Calculations on Li7Sn2 (P-3m1) with r2SCAN yield a volume of the conventional unit cell (9 atoms) of 159.9 Å³. Calculations on BiInSe (Pnma) with r2SCAN+rVV10 yield a volume of the conventional unit cell of 367.8 Å³ and a number of formula units Z of 4. With PBEsol, we obtain for Al2Nb3 (P4/mbm) a volume of the conventional unit cell (Z = 2) of 168.0 Å³. Calculations on AlRhY4Zn2 (R-3m) with r2SCAN yield a volume of the conventional unit cell (hexagonal axes) of 529.4 Å³, a number of atoms in the cell of 24 and a volume per atom of 22.06 Å³. Calculations on La8SSn5 (I-4) with r2SCAN yield a volume of the conventional unit cell (28 atoms) of 914.5 Å³ and a volume per atom of 32.66 Å³. Calculations on Mg5O7Zn2 (C2/m) with rigid-ion Morse (force field) yield a volume of the conventional unit cell of 262.9 Å³ and a number of formula units Z of 2. With HSE06, we obtain for Al2GeO5 (Cmcm) a volume of the conventional unit cell (Z = 4) of 314.2 Å³. Calculations on hcp nickel with EAM (force field) yield a volume of the conventional unit cell (2 atoms) of 21.47 Å³ and a volume per atom of 10.73 Å³. Calculations on Ag3SSe3Ta (R3m) with PET-OMat-S+D3(BJ) (machine-learned potential) yield a volume of the conventional unit cell (hexagonal axes, 24 atoms) of 669.3 Å³. With r2SCAN+D3(BJ), we obtain for InAlPSb (R3m) a volume of the conventional unit cell (hexagonal axes) of 325.1 Å³ and a number of atoms in the cell of 12. With PET-OMat-S (machine-learned potential), we obtain for AlTiW6 (R-3m) a volume of the conventional unit cell (hexagonal axes, Z = 3) of 382.2 Å³. With r2SCAN, we obtain for AgAlSc4Se8 (P-42m) a volume of the conventional unit cell (Z = 1) of 405.7 Å³. With r2SCAN+rVV10, we obtain for AuLaS (Cmcm) a volume of the conventional unit cell (24 atoms) of 563.0 Å³. With r2SCAN+U, we obtain for Fe3MnO24P6V2 (P1) a volume of the conventional unit cell of 427.0 Å³, a number of atoms in the cell of 36 and a volume per atom of 11.86 Å³. Calculations on Si3Ge5 (P-43m) with AM05 yield a volume of the conventional unit cell of 175.3 Å³ and a number of atoms in the cell of 8. Calculations on Na5Y2Te4Cl3 (P3m1) with r2SCAN yield a volume of the conventional unit cell (14 atoms) of 394.7 Å³.